Calculated properties

BrF5Pb2Ra (P4/nmm)
functional: r²SCAN
hole mass (in the ab plane): 1.6 m_e

LiNa4Pa3Te8 (R-3m)
functional: r2SCAN+rVV10
theoretical whole band gap of the insulating spin: 1.83 eV

AuPd7Se2 (I4/mmm)
functional: r²SCAN
nearest neighbours (Pd–Se): 2.52 Å
nearest neighbours (Pd–Au): 2.83 Å
nearest neighbours (Pd–Pd): 2.83 Å

V3Si2O8 (Pc), at 600 K
functional: r2SCAN+U
lattice thermal conductivity: 7.0 W/(m K)
isotopically pure lattice thermal conductivity: 7.0 W/(m K)
lattice thermal conductivity in 100 nm grains: 5.0 W/(m K)
lattice thermal diffusivity: 1.9 mm²/s
isochoric heat capacity: 3.63 MJ/(m³ K)
heat capacity weighted anharmonic linewidth percent of frequency: 2.3

Hf2N4TiZr (P3m1)
functional: PBEsol
volume: 11.0 Å³ per atom

GaMn7N2 (P4/mmm)
functional: r²SCAN
resistivity times mean free path along worst axis: 38.3 ×10⁻¹⁶ Ω m²
spin polarisation of current: 19 %

NiPtRuV (Pmmm)
functional: TM
remark: doubtful: it includes the strain energy of another functional's geometry
formation energy: -0.31 eV per atom

SbTi2Zr (P42/mmc)
functional: r²SCAN
density: 6.61 g/cm³
energy above competing phases: 166 meV/atom
cohesive energy: 4.81 eV/atom
states at Fermi level: 1.11 per eV per atom

PbSSnTe (R3m)
functional: r²SCAN
formation energy: -0.43 eV per atom

CoFe3Ir2 (Cmmm)
functional: r²SCAN
bulk modulus: 229 GPa

Ge2O12ReTb3 (C2/c)
functional: r²SCAN
remark: 4f moments left out
net magnetic moment: 0.00 μB per atom

Al8CoRh2 (Immm)
functional: r²SCAN
interband ε2 (3 eV): 20
interband ε2 (5 eV): 11

Bi2Na3Te6U (C2/m)
functional: r2SCAN+rVV10
distance to the next valence band of its spin: 0.03 eV

Co4Ga5Mn (P4/mmm), (100) surface, terminated by MnCo4 over 5 Ga and, on the other side, terminated by 5 Ga over MnCo4
functional: r²SCAN
mean surface energy: 2.04 J/m²
mean tensile surface stress averaged over directions: 1.9 N/m

La4PtAg3 (Pmm2)
functional: r²SCAN
remark: elastically unstable
elastic constant (C11): 68.5 GPa
elastic constant (C12): 42.6 GPa
elastic constant (C13): 50.4 GPa
elastic constant (C22): 79.0 GPa
elastic constant (C23): 53.6 GPa
elastic constant (C33): 81.1 GPa

BaInNbO5 (C2/c), (110) surface, terminated by O over Ba
functional: r²SCAN
outer atoms move out from slab middle (O): -0.09 Å